K2U3Te4O18 [#2]; r2SCAN; cell volume: 432.8 Å³; number of formula units Z: 1
ZnSiP2 (zinc silicon phosphide) [#156]; PBEsol; cell volume: 76.72 Å³; number of formula units Z: 1; volume per atom: 19.18 Å³
SnSiO4 [P21]; SevenNet-0 (machine-learned potential); cell volume: 199.3 Å³; number of formula units Z: 2
Ta4Cr3 [#139]; MS-PBEl; cell volume: 209.5 Å³; number of formula units Z: 2
Ga4NAs2Sb [#121]; r2SCAN; cell volume (16 atoms): 326.6 Å³
Al3InPAsSb2 [#38]; PBEsol; cell volume (16 atoms): 423.5 Å³
Nb3IrPt2 [#123]; r2SCAN; cell volume (Z = 1): 96.31 Å³
ScAlN2 [Pmc21]; PET-MAD-S 1.6 (machine-learned potential) (remark: doubtful: it relaxed to a cell whose proportions differ from the given one's by over 8%); cell volume (8 atoms): 97.60 Å³